Calculated properties

CaMoP<sub>2</sub>Ru in I-4m2 by DFT (r2SCAN) => zz component of the Ca electric-field-gradient tensor in its principal axis system -2.72 ×10²¹ V/m², η<sub>Q</sub>(Ca) 0.00, magnitude of the Ca quadrupole coupling constant 2.68 MHz, highest ν<sub>NQR</sub>(Ca) 0.574 MHz, zz component of the Mo electric-field-gradient tensor in its principal axis system 9.15 ×10²¹ V/m², η<sub>Q</sub>(Mo) 0.00
(001) B<sub>2</sub>Ce<sub>3</sub>N<sub>4</sub> surface in Immm, outermost layer Ce, subsurface 2 N by DFT (r2SCAN) => γ<sub>surf</sub> 1.5 J m⁻²
CeCs<sub>3</sub>Er<sub>3</sub>Se<sub>8</sub> in R-3m by hybrid DFT (HSE06) (remark: 4f levels left out) => calculated energy band gap 1.9 eV
Bi3O2Se3 in I4/mmm, (101) surface, ending in Bi over O, Se and Bi by r2SCAN+rVV10 => Δz of surface Bi (positive away from the slab center) -0.40 Å
ordered SnS<sub>0.5</sub>Se<sub>1.5</sub> in Cm, nanosheet, 1 ML by HSE06+D3 => energy of cleavage 0.2 J m⁻²
KNO<sub>3</sub> in R32 by hybrid DFT (HSE06) => density 1.886 g/cm³, average distance from each atom to its closest neighbor 1.554 Å, unit-cell edge length a 5.563 Å, lattice parameter c 9.964 Å, average of the 6 shortest interatomic distances from the K site 2.772 Å; vs lab value: KNO3 (α, orthorhombic, G0_2, Pnma): density 2.109 g/cm³
Br<sub>4</sub>HgIIn in C2/m by r2SCAN+rVV10 => magnitude of the I quadrupole coupling constant 1003 MHz, highest ν<sub>NQR</sub>(I) 271 MHz
(10-10) Ba<sub>6</sub>CuPd surface in P-31c, outermost layer Ba<sub>4</sub>Cu, subsurface Ba<sub>4</sub>Pd<sub>2</sub> by DFT (r2SCAN) => Δz of surface Ba (positive away from the slab center) -0.01 Å, Δz of surface Cu (positive away from the slab center) -0.14 Å
Al<sub>7</sub>Au<sub>3</sub>Tb in R-3c by DFT (r2SCAN) (remark: 4f levels left out) => calculated energy band gap 0.0 eV
(10-10) ReB2-type B<sub>2</sub>W surface in P6<sub>3</sub>/mmc, outermost layer B2W, subsurface B2W by DFT (r2SCAN) => Δz of surface W (positive away from the slab center) -0.22 Å, Δz of surface B (positive away from the slab center) -0.23 Å
AlAsGa<sub>2</sub>In<sub>3</sub>N<sub>5</sub> in Cm by hybrid DFT (HSE06) => calculated energy band gap 0.0 eV
GaLaPt in Pnma by DFT (r2SCAN) => average partial charge on lanthanum by Bader partitioning 1.50 e, average partial charge on platinum by Bader partitioning -1.58 e, average partial charge on gallium by Bader partitioning 0.08 e
InNbRh<sub>2</sub> in Fm-3m by DFT (r2SCAN) => CIELAB lightness L* 74, a* coordinate in CIELAB color space 5, CIELAB yellow-blue coordinate b* -9, C* value in CIELAB color space 10
CaSe<sub>3</sub>Y<sub>2</sub> in P-3m1 by DFT (r2SCAN) => absorption cross section per unit volume of a small sphere in water from 400 to 700 nm 33 μm²/μm³, absorption cross section per unit volume of a small sphere in water from 700 to 1350 nm 13 μm²/μm³
HfNbSi in Pnma by DFT (r2SCAN) => density of states at the Fermi level with spin-orbit coupling 0.52 per eV per atom, E<sub>coh</sub> (SOC) 6.45 eV atom⁻¹
Zr2GaC in R-3m, (10-11) surface, ending in Ga over Zr by DFT (r2SCAN) => work function φ 3.5 eV